Calculated properties

- Ca$_{3}$YAs$_{3}$ in P2$_{1}$3, #198: r2SCAN lattice vibrational entropy at 50 K 23.1 J/(mol K), lattice vibrational entropy at 100 K 81.9 J/(mol K), lattice vibrational entropy at 200 K 179.2 J/(mol K), lattice vibrational entropy at 298 K 243.6 J/(mol K), lattice vibrational entropy at 600 K 362.6 J/(mol K), lattice vibrational entropy at 1000 K 451.5 J/(mol K)
- Sr$_{2}$Pt$_{6}$BP in R$\bar{3}$m, #166: r2SCAN hull distance 59 meV/atom, E$_{coh}$ 5.52 eV atom⁻¹, electronic DOS g(E$_{F}$) 0.32 per eV per atom, band-structure Sommerfeld coefficient γ$_{band}$ 7.5 mJ/(mol K²), D$_{calc}$ 12.88 g/cm^3, formation energy per atom including spin-orbit coupling -0.750 eV atom⁻¹
- Na$_{2}$Zn(SeO$_{4}$)$_{2}$·2H$_{2}$O in P$\bar{1}$, #2: r2SCAN lattice vibrational entropy at 50 K 28 J/(mol K), lattice vibrational entropy at 100 K 101 J/(mol K), lattice vibrational entropy at 200 K 238 J/(mol K), lattice vibrational entropy at 298 K 350 J/(mol K), lattice vibrational entropy at 600 K 595 J/(mol K), lattice vibrational entropy at 1000 K 802 J/(mol K)
- Ir$_{3}$Co$_{4}$ (11$\bar{2}$0) in R$\bar{3}$m, #166, t$_{film}$ = 3.9 Å: PBEsol+DMFT Sommerfeld parameter γ 130.27 mJ/(mol K²)
- Y$_{2}$PTe in P6$_{3}$/mmc, #194: r²SCAN+rVV10 hull distance 0.0 meV/atom, E$_{coh}$ 5.52 eV atom⁻¹, electronic DOS g(E$_{F}$) 0.42 per eV per atom, band-structure Sommerfeld coefficient γ$_{band}$ 4.00 mJ/(mol K²), D$_{calc}$ 5.43 g/cm^3, formation energy per atom including spin-orbit coupling -1.833 eV atom⁻¹
- Y7PtS5 in Cmcm: r2SCAN hull distance 2 meV/atom, E$_{coh}$ 5.78 eV atom⁻¹, electronic DOS g(E$_{F}$) 0.44 per eV per atom, band-structure Sommerfeld coefficient γ$_{band}$ 13.5 mJ/(mol K²), D$_{calc}$ 5.54 g/cm^3, formation energy per atom including spin-orbit coupling -1.981 eV atom⁻¹
- Na$_{3}$AsS$_{3}$ in P2$_{1}$3, #198: r2SCAN lattice vibrational entropy at 50 K 27.3 J/(mol K), lattice vibrational entropy at 100 K 84.7 J/(mol K), lattice vibrational entropy at 200 K 177.1 J/(mol K), lattice vibrational entropy at 298 K 240.1 J/(mol K), lattice vibrational entropy at 600 K 357.7 J/(mol K), lattice vibrational entropy at 1000 K 445.9 J/(mol K)
- amorphous Ge32P12S38Te18: r²SCAN+rVV10 (remark: a learned potential made the glass) phonon entropy at 300 K 4.19 k_B per atom, zero-point energy (ZPE) 36.2 meV/atom
- Mg3NBi in Pm-3m: PBEsol lowest zone-center optical phonon frequency (negative if imaginary) 138.3 1/cm, α$_{V}$/3 (300 K) 14.50 ppm/K, Grüneisen coefficient at a temperature of 300 K 1.578, C$_{p}$(300 K) 112.20 J/(mol K), entropy (298.15 K) 134.65 J/(mol K), optical birefringence (extraordinary minus ordinary) 0.000
- BaZnMnTe$_{3}$ in Cmcm, #63: r²SCAN+rVV10 lattice vibrational entropy at 50 K 53.4 J/(mol K), lattice vibrational entropy at 100 K 126.6 J/(mol K), lattice vibrational entropy at 200 K 220.2 J/(mol K), lattice vibrational entropy at 298 K 278.4 J/(mol K), lattice vibrational entropy at 600 K 381.6 J/(mol K), lattice vibrational entropy at 1000 K 457.8 J/(mol K)
- Ca3Au9Sb2 in Immm: r2SCAN hull distance 98 meV/atom, E$_{coh}$ 3.50 eV atom⁻¹, electronic DOS g(E$_{F}$) 0.30 per eV per atom, band-structure Sommerfeld coefficient γ$_{band}$ 9.9 mJ/(mol K²), D$_{calc}$ 11.51 g/cm^3, formation energy per atom including spin-orbit coupling -0.491 eV atom⁻¹
- Ti$_{2}$CoPd (110) in P4/mmm, #123, t$_{film}$ = 5.9 Å: PBEsol+DMFT Sommerfeld parameter γ 13.512 mJ/(mol K²)
- Nb$_{2}$WTiO$_{8}$ in Cmmm, #65: PBEsol+DMFT Sommerfeld parameter γ 17.16 mJ/(mol K²)
- BaAu2Ga in Pmmn: r2SCAN hull distance 88 meV/atom, E$_{coh}$ 3.54 eV atom⁻¹, electronic DOS g(E$_{F}$) 0.44 per eV per atom, band-structure Sommerfeld coefficient γ$_{band}$ 4.16 mJ/(mol K²), D$_{calc}$ 9.71 g/cm^3, formation energy per atom including spin-orbit coupling -0.612 eV atom⁻¹
- chalcopyrite ZnGeAs$_{2}$ in I$\bar{4}$2d, #122: r2SCAN lattice vibrational entropy at 50 K 14.8 J/(mol K), lattice vibrational entropy at 100 K 44.8 J/(mol K), lattice vibrational entropy at 200 K 96.4 J/(mol K), lattice vibrational entropy at 298 K 132.0 J/(mol K), lattice vibrational entropy at 600 K 199.2 J/(mol K), lattice vibrational entropy at 1000 K 249.6 J/(mol K) [experiment: standard entropy 150.7 J/(mol K)]
- Cr$_{12}$Al$_{17}$ in I$\bar{4}$3m, #217: r2SCAN hull distance 220 meV/atom, E$_{coh}$ 3.55 eV atom⁻¹, electronic DOS g(E$_{F}$) 0.49 per eV per atom, band-structure Sommerfeld coefficient γ$_{band}$ 33.6 mJ/(mol K²), D$_{calc}$ 4.18 g/cm^3
- ThSe$_{3}$ in P2$_{1}$/m, #11: r²SCAN+rVV10 C$_{V}$ at 50 K 42.4 J/(mol K), C$_{V}$ at 100 K 74.0 J/(mol K), C$_{V}$ at 200 K 91.6 J/(mol K), C$_{V}$ at 298 K 96.0 J/(mol K), C$_{V}$ at 600 K 98.8 J/(mol K), C$_{V}$ at 1000 K 99.6 J/(mol K)
- Y$_{2}$Ni$_{4}$Ga$_{3}$ in Cmce, #64: r2SCAN hull distance 50 meV/atom, E$_{coh}$ 4.48 eV atom⁻¹, electronic DOS g(E$_{F}$) 0.55 per eV per atom, band-structure Sommerfeld coefficient γ$_{band}$ 11.52 mJ/(mol K²), D$_{calc}$ 7.41 g/cm^3
- Co$_{2}$PdPtNi$_{5}$ in Cm, #8: PBEsol+DMFT Sommerfeld parameter γ 232.20 mJ/(mol K²)
- Pd$_{8}$Au$_{2}$Al in C2/m, #12: a learned potential, harmonic, at constant volume, without any electrons' part, on a structure that the potential relaxed and DFT didn't harmonic heat capacity at 298 K by a learned potential 262 J/(mol K)
- TiMnIrSi in F$\bar{4}$3m, #216: r2SCAN C$_{V}$ at 50 K 11.2 J/(mol K), C$_{V}$ at 100 K 40.4 J/(mol K), C$_{V}$ at 200 K 75.6 J/(mol K), C$_{V}$ at 298 K 87.6 J/(mol K), C$_{V}$ at 600 K 96.4 J/(mol K), C$_{V}$ at 1000 K 98.4 J/(mol K)
- HfIrZn11 in C2/m: r2SCAN hull distance 72 meV/atom, E$_{coh}$ 2.45 eV atom⁻¹, electronic DOS g(E$_{F}$) 0.27 per eV per atom, band-structure Sommerfeld coefficient γ$_{band}$ 8.5 mJ/(mol K²), D$_{calc}$ 9.53 g/cm^3, formation energy per atom including spin-orbit coupling -0.162 eV atom⁻¹
- 1T-PdSe$_{2}$: PBEsol+DMFT Sommerfeld parameter γ 3.024 mJ/(mol K²)
- ZrAuGa in F$\bar{4}$3m, #216: PET-OMAD-S (machine-learned potential) lowest zone-center optical phonon frequency (negative if imaginary) 170.2 1/cm, α$_{V}$/3 (300 K) 8.142 ppm/K, Grüneisen coefficient at a temperature of 300 K 1.673, C$_{p}$(300 K) 72.21 J/(mol K), entropy (298.15 K) 106.77 J/(mol K)